First-principles data

WNbSe4 (P-6m2) by rev-vdW-DF2 -> cell volume V (Z = 1) 127.4 Å³, volume per atom 21.24 Å³
LaGeAl3 (I4mm) by PBEsol+D3(BJ) -> unit cell volume (Z = 2) 196.0 Å³
wurtzite BN by DFT-PBEsol -> unit cell volume 23.77 Å³, number of formula units Z 2, volume per atom 5.942 Å³
Li4Rb4TeSe3 (I4mm) by PET-OMat-S (machine-learned potential) -> cell volume V (24 atoms) 690.3 Å³, volume per atom 28.76 Å³
AlGa2P3 (P3m1) by DFT-PBEsol -> volume of the unit cell (6 atoms) 123.6 Å³
Zn4MoZr5 (P4/mmm) by DFT (r2SCAN) -> unit-cell volume (Z = 1) 185.2 Å³
Hf7PtBa4Ra4O24 (P-3m1) by DFT (r2SCAN) -> volume of the conventional unit cell (Z = 1) 603.2 Å³
Al2Ni3ZnHf2 (P-4m2) by HISS+SOC -> cell volume V (8 atoms) 113.9 Å³
Ni2LuC (P6_222) by DFT-PBE -> unit cell volume 150.8 Å³, number of atoms in the cell 12
RbTiCdAs2 (Ibca) by DFT (r2SCAN) -> unit cell volume (120 atoms) 3292 Å³
orthorhombic CrAg2O4 by r2SCANh -> unit cell volume (Z = 4) 385.8 Å³
Bi5Mg4Li7 (I-4) by DFT (r2SCAN) -> conventional cell volume (32 atoms) 778.9 Å³
PbThF6 (P-6m2) by r2SCAN+rVV10 -> conventional cell volume (8 atoms) 111.9 Å³
VMo3C3 (Pm-3m) by DFT (r2SCAN) -> volume of the unit cell 76.30 Å³, number of formula units Z 1, volume per atom 10.90 Å³
Cs2CoSiO4 (Cmc21) by r2SCAN+U -> cell volume (Z = 4) 594.2 Å³
SiSH2 (Cm) by rev-vdW-DF2 -> volume of the unit cell (8 atoms) 144.1 Å³, volume per atom 18.02 Å³
B2 MgGd (Pm-3m) by DFT-PBE -> unit cell volume 56.42 Å³, number of formula units Z 1
AlTa (P4/mmm) by DFT (r2SCAN) -> volume of the unit cell (2 atoms) 33.26 Å³
GaSrLiAs2 (P3m1) by DFT (r2SCAN) -> cell volume V (5 atoms) 114.6 Å³, volume per atom 22.92 Å³
Sc2GeSe (R-3m) by PET-OMAD-S (machine-learned potential) -> conventional cell volume (hexagonal axes, Z = 3) 241.3 Å³
Zr6C (P-31m) by HSE12s -> cell volume 148.9 Å³, number of atoms in the cell 7
cubic Laves phase Pt2Tm by AM05 -> volume of the unit cell 427.0 Å³, number of atoms in the cell 24
Pb2SnSeTe2 (P-3m1) by DFT (r2SCAN) -> unit cell volume (Z = 1) 193.1 Å³
Ho3AcO12H12 (P-6) by DFT (r2SCAN) -> unit cell volume 255.1 Å³, number of formula units Z 1